Calculated properties

Compound & Space group & Case & Theory & Remark & Result & experimental value \\
\hline
zinc-blende GaSb & F-43m & - & HSE06+D3 & - & calculated band-gap energy 1.11 eV & band gap = 0.72 eV (sphalerite, at Γ) \\
NiMnI4 & R-3m, #166 & - & r²SCAN+U+rVV10 & - & ΔE_hull 9 meV per atom; crystal density 5.40 g/cm3; ΔHf (incl. SOC) -0.539 eV per atom & - \\
Mg6Rh & Cmcm, #63 & - & r²SCAN & - & ρ × λ (worst axis) 19.1 ×10⁻¹⁶ Ω m² & - \\
Bi3Sb3WO12 & R3, #146 & - & PBEsol & - & mean electronic dielectric constant ε∞ 6.638; zero-frequency electronic refractive index (directional average) 2.576; signed birefringence (nε − nω) 0.003 & - \\
KTbS2 & R-3m, #166 & - & r²SCAN+rVV10 shifted to the HSE06 gap & 4f levels left out & threshold energy for direct absorption of 1 per micrometer 3.92 eV; calculated absorption onset energy minus bandgap 0.72 eV; threshold energy for direct absorption of 10 per micrometer 4.00 eV; α at 589 nm (direct transitions only) 0.00 per μm; maximum theoretical PV efficiency for a 0.5-micrometer-thick absorber (direct absorption only) 0.1 % & - \\
Sr3Pd4Ga2 & C2/m, #12 & - & r²SCAN & metallic, and in good metals electrons carry most of the heat & B/G 2.69; longitudinal wave velocity 3.76 km/s; transverse sound velocity 1.87 km/s; average sound velocity 2.10 km/s; Debye temperature TD 219 K; κph,min 0.51 W/(m·K) & - \\
V5MoFe4 & P4/mmm, #123 & - & MACE-MPA-0 (machine-learned potential) & - & GH 69.74 GPa; modulus of elasticity (Hill average) 187.6 GPa; C11 271.5 GPa; C12 174.7 GPa; C13 156.4 GPa; C33 295.2 GPa & - \\
HfNi2Rh & P4/mmm, #123 & - & r²SCAN & - & formation energy -0.61 eV per atom & - \\
Ti3SnB & P63/mmc & - & r²SCAN & - & orbital-resolved DOS at EF for Ti 3d (eV⁻¹ per Ti atom) 0.64; orbital-resolved DOS at EF for Sn 5s (eV⁻¹ per Sn atom) 0.007; orbital-resolved DOS at EF for Sn 5p (eV⁻¹ per Sn atom) 0.086; orbital-resolved DOS at EF for B 2p (eV⁻¹ per B atom) 0.053 & - \\
TiWB2 & Amm2, #38 & - & r²SCAN & - & 11 component of the elastic stiffness tensor in Voigt notation 616 GPa; 12 component of the elastic stiffness tensor in Voigt notation 176 GPa; 13 component of the elastic stiffness tensor in Voigt notation 112 GPa; 22 component of the elastic stiffness tensor in Voigt notation 554 GPa; 23 component of the elastic stiffness tensor in Voigt notation 143 GPa; 33 component of the elastic stiffness tensor in Voigt notation 619 GPa & - \\
Si2ON2 (disilicon dinitride oxide) & Aea2, #41 & (011) facet & r²SCAN & may be polar & surface energy σ 2.87 J/m2 & - \\
BaSb2S4 & Cc, #9 & - & r²SCAN & - & Eg (r2SCAN, no SOC) 2.02 eV & - \\
Ti2BC(112) slab & C2/m, #12 & - & r²SCAN & - & work function φ 4.11 eV & - \\
Cd8Te7Se & F-43m, #216 & substitutional N on the Te site, lattice site 4a (0 0 0), growth environment most favourable for its incorporation & r²SCAN+rVV10 with HSE06 band edges & - & E_f(q = +1, EF = E_VBM) 4.02 eV; E_f(q = 0, EF = E_VBM) 3.37 eV; E_f(q = -1, EF = E_VBM) 3.45 eV & - \\
InSbS4 & P2/m, #10 & 300 K & r²SCAN+rVV10 & - & median phonon group velocity (heat-carrying modes, κ_max direction) 2.5 km/s; median phonon lifetime (heat-carrying modes, κ_max direction) 15 ps & - \\
C13H11NO5 & P-1, #2 & - & r²SCAN+rVV10 & - & 24 component of the elastic stiffness tensor in Voigt notation -3.0 GPa; 25 component of the elastic stiffness tensor in Voigt notation -0.4 GPa; 26 component of the elastic stiffness tensor in Voigt notation -0.8 GPa; 34 component of the elastic stiffness tensor in Voigt notation 4.9 GPa; 35 component of the elastic stiffness tensor in Voigt notation -1.7 GPa; 36 component of the elastic stiffness tensor in Voigt notation 0.3 GPa & - \\
CsNaSn2I6 & R3, #146 & - & r²SCAN+rVV10 & - & electric field gradient Vzz at Cs 4.11 ×10²¹ V/m²; cesium electric field gradient (EFG) asymmetry parameter 0.00; magnitude of e²qQ/h at the Cs site 0.341 MHz; max. NQR freq. (Cs) 0.073 MHz; electric field gradient Vzz at Na 0.087 ×10²¹ V/m²; sodium electric field gradient (EFG) asymmetry parameter 0.00 & - \\
a-Ge–Sb–Te–Se (22 at.% Ge, 22 at.% Sb, 32 at.% Te and 24 at.% Se) & - & - & r²SCAN+rVV10 & a learned potential made the glass; its conductivities tend to be high & Cahill-Pohl minimum thermal conductivity at 300 K 0.26 W/(m·K); high-temperature limit of the Cahill-Pohl minimum thermal conductivity 0.26 W/(m·K); longitudinal speed of sound 2.28 km/s; shear wave velocity 1.21 km/s & - \\
MgZr3 & Pmmn, #59 & - & LDA & doubtful: it includes the strain energy of another functional's geometry & formation energy 0.06 eV per atom & - \\
MgI2(0001)/YVO4(100) interface & - & - & r²SCAN+rVV10 with HSE06 band edges & - & Ev(MgI2) - Ev(YVO4) 1.95 eV; Ec(MgI2) - Ec(YVO4) 1.63 eV & - \\
Ca2Pd4AgSb3 & P-4m2 & - & PET-OMat-S (machine-learned potential) & without LO-TO splitting & top zone-centre optical mode 210 cm^-1 & - \\
Be2Sn2As3P & C2, #5 & Sn monovacancy & HSE06 & - & ε(0/+) − Ev 0.16 eV; Ec − ε(0/+) 1.20 eV & - \\
ZrNbSe4 & P2/m, #10 & - & rev-vdW-DF2 & - & volume 23.1 Å^3/atom & - \\
RbCdInI4 & P2_1/m, #11 & - & r²SCAN+rVV10 & - & ΔE_hull 37 meV per atom; energy of cohesion 2.44 eV per atom; crystal density 4.64 g/cm3; ΔHf (incl. SOC) -0.903 eV per atom & - \\
MgPd3Zn3 & R-3m & - & r²SCAN & - & ε″ (interband, 3 eV) 6.9; ε″ (interband, 5 eV) 5.2 & - \\
LaAgZnAs2 & P2/m & (111) surface & r²SCAN+rVV10 & - & surface ionization potential 4.02 eV & - \\
karrooite (magnesium dititanate) & - & - & r²SCAN & - & maximum directional lattice thermal conductivity at 300 K from the Boltzmann transport equation with r2SCAN 10.85 W/(m·K) & - \\
TiNb5Ru10B4 & P4/m, #83 & - & r²SCAN & - & ρ × λ (worst axis) 74.0 ×10⁻¹⁶ Ω m² & - \\
Ta2WMo8(001) slab & C2/m, #12 & slab thickness = 13.6 Å & r²SCAN & - & electronic density of states near the Fermi level (within about 0.2 eV) 0.763 states/eV per atom & - \\
Sr6YFe(BO3)6 & R-3, #148 & - & r²SCAN+U & without scattering by spins & κL along a at 300 K (BTE, r2SCAN+U) 1.85 W/(m·K); κ_lat,b (300 K, BTE, r²SCAN+U) 1.85 W/(m·K); κph ∥ c (300 K, BTE, r2SCAN with Hubbard U) 2.12 W/(m·K); largest principal value of the r2SCAN+U BTE lattice thermal conductivity tensor at 300 K 2.12 W/(m·K); r2SCAN+U BTE mean phonon thermal conductivity at 300 K neglecting phonon-isotope scattering 1.95 W/(m·K) & - \\
amorphous Zn-doped In2O3 (20 cation % Zn) & - & - & r²SCAN+rVV10 & a learned potential made the glass; this method failed its lab check; its conductivities tend to be low & harmonic (Allen-Feldman) thermal conductivity at 600 K 0.916 W/(m·K) & - \\
Cs2ZnPdCl6 & I4/mmm, #139 & - & r²SCAN & - & Eg (r2SCAN, no SOC) 1.21 eV & - \\